First-principles data

[PET-OMat-S (machine-learned potential)] MnW3 in R-3m: volume of the conventional unit cell (hexagonal axes, Z = 3) = 181.9 Å³
[optB88-vdW] SbSBr in Pnma: unit cell volume = 328.2 Å³, number of atoms in the cell = 12
[HSE06+D3] In4Sb2S9 in P21/m: unit cell volume = 673.5 Å³, number of atoms in the cell = 30, volume per atom = 22.45 Å³
[r2SCAN] GeO2 in Ibam: volume of the unit cell (36 atoms) = 527.1 Å³
[PBEsol] NiPdGe2 in Pmc21: volume of the unit cell (8 atoms) = 115.8 Å³
[r2SCAN] RuBa6O8 in I4/mmm: unit cell volume (Z = 2) = 557.1 Å³
[SCAN] Rh2Pd in P-3m1: cell volume (Z = 1) = 41.83 Å³
[PBEsol] AlHf2C in R-3m: unit cell volume (hexagonal axes, Z = 3) = 195.1 Å³